Fe6CN (R-3, rhombohedral); r2SCAN meta-GGA; density of states at the Fermi energy: 0.68 per eV per atom
Ni2Pt9In (P4/mmm, tetragonal); r2SCAN meta-GGA; density of states at the Fermi energy: 1.06 per eV per atom
La4CSe2S (P2/m); r2SCAN+rVV10; density of states at the Fermi energy: 0.34 per eV per atom
Sr3Cu2Si3 (Cmcm, orthorhombic); r2SCAN meta-GGA; density of states at the Fermi energy: 0.51 per eV per atom
AgAu2Bi (P4/mmm, tetragonal); r2SCAN meta-GGA; density of states at the Fermi energy: 0.30 per eV per atom
BaIn4F12 (Im-3m, cubic); r2SCAN meta-GGA; density of states at the Fermi energy: 0.11 per eV per atom
SrCu4As2 (R-3m, rhombohedral); r2SCAN meta-GGA; density of states at the Fermi energy: 0.21 per eV per atom
Sc2Ir3Si5 (Ibam, orthorhombic); r2SCAN meta-GGA; density of states at the Fermi energy: 0.34 per eV per atom
Sc2ZrPt9 (P4/mmm, tetragonal); r2SCAN meta-GGA; density of states at the Fermi energy: 0.55 per eV per atom
MgTi3Ni4 (R-3m, rhombohedral); r2SCAN meta-GGA; density of states at the Fermi energy: 0.75 per eV per atom
ThCr2Si2-type PrCo2Si2 (I4/mmm, tetragonal); r2SCAN meta-GGA; density of states at the Fermi energy: 0.50 per eV per atom
La4GeTe2Se (P2/m, monoclinic); r2SCAN+rVV10; density of states at the Fermi energy: 0.44 per eV per atom